Calculated properties

formula	space group	system	functional	remark	result
Ni3Sn-type Mn₃Sn	-	-	PBEsol+DMFT at 600 K with a fixed double counting	-	magnetic-ion character at the poorer band edge in DMFT, set to 0 if gapless or if a wide band determines the gap 0.00 %; DMFT average long-lived local moment per Mn atom 3.45 Bohr magnetons
Ni3InN	Pm-3m	-	PBEsol+DMFT at 600 K with a fixed double counting	-	magnetic-ion character at the poorer band edge in DMFT, set to 0 if gapless or if a wide band determines the gap 0.00 %
chromium titanium sulfide CrTi₃S₆	#148	j: 0.2, double counting: fixed, bands: pbesol, kelvin: 600	PBEsol+DMFT at 600 K with J = 0.2 eV and a fixed double counting	-	magnetic-ion character at the poorer band edge in DMFT, set to 0 if gapless or if a wide band determines the gap 0.00 %
lithium cobalt carbide LiCo₃C	#221	double counting: fixed, bands: pbesol, kelvin: 600	PBEsol+DMFT at 600 K with a fixed double counting	-	magnetic-ion character at the poorer band edge in DMFT, set to 0 if gapless or if a wide band determines the gap 0.00 %
zirconium molybdenum carbide Zr₂Mo₂C₃	#12	double counting: fixed, bands: pbesol, kelvin: 600	PBEsol+DMFT at 600 K with a fixed double counting	-	magnetic-ion character at the poorer band edge in DMFT, set to 0 if gapless or if a wide band determines the gap 0.00 %
Y-Os-Ga compound Y₂OsGa₃	#194	double counting: fixed, bands: pbesol, kelvin: 600	PBEsol+DMFT at 600 K with a fixed double counting	-	magnetic-ion character at the poorer band edge in DMFT, set to 0 if gapless or if a wide band determines the gap 0.00 %
niobium telluride NbTe₅	#63	-	r2SCAN+DMFT at 600 K with a fixed double counting	-	magnetic-ion character at the poorer band edge in DMFT, set to 0 if gapless or if a wide band determines the gap 0.00 %
lanthanum cobalt antimonide LaCoSb₂	#129	double counting: fixed, bands: r2scan, kelvin: 600	r2SCAN+DMFT at 600 K with no U on the anions and a fixed double counting	-	magnetic-ion character at the poorer band edge in DMFT, set to 0 if gapless or if a wide band determines the gap 0.00 %
orthorhombic lanthanum titanium trioxide	-	double counting: following, bands: pbesol, kelvin: 600	PBEsol+DMFT at 600 K	-	magnetic-ion character at the poorer band edge in DMFT, set to 0 if gapless or if a wide band determines the gap 0.00 %
Er-Os-Ir compound Er₂Os₃Ir	#194	-	PBEsol+DMFT at 600 K with a fixed double counting	4f levels left out	magnetic-ion character at the poorer band edge in DMFT, set to 0 if gapless or if a wide band determines the gap 0.00 %
Be₂V(PO₄)₂	#14	-	r2SCAN+DMFT at 600 K	-	magnetic-ion character at the poorer band edge in DMFT, set to 0 if gapless or if a wide band determines the gap 68 %
Mn-Cu-Al compound Mn₂CuAl₃	#12	double counting: fixed, bands: pbesol, kelvin: 600	PBEsol+DMFT at 600 K with a fixed double counting	-	magnetic-ion character at the poorer band edge in DMFT, set to 0 if gapless or if a wide band determines the gap 0.00 %
sodium titanium oxide NaTi₂O₄	#62	double counting: fixed, bands: r2scan, kelvin: 600	r2SCAN+DMFT at 600 K with a fixed double counting	-	magnetic-ion character at the poorer band edge in DMFT, set to 0 if gapless or if a wide band determines the gap 0.00 %
Mn4N3	I4/mmm	-	PBEsol+DMFT at 600 K	-	magnetic-ion character at the poorer band edge in DMFT, set to 0 if gapless or if a wide band determines the gap 0.00 %; DMFT average long-lived local moment per Mn atom 3.99 Bohr magnetons
magnesium vanadium oxide Mg₃VO₄	#214	-	r2SCAN+DMFT at 600 K	-	magnetic-ion character at the poorer band edge in DMFT, set to 0 if gapless or if a wide band determines the gap 90 %
SrLaNiRuO6	Pc	-	PBEsol+DMFT at 600 K	-	magnetic-ion character at the poorer band edge in DMFT, set to 0 if gapless or if a wide band determines the gap 42 %